Calculations on Cu15CoFe2Sc18O39 in P-62m, #189 with r²SCAN+U yield a formation energy of -2.68 eV atom⁻¹.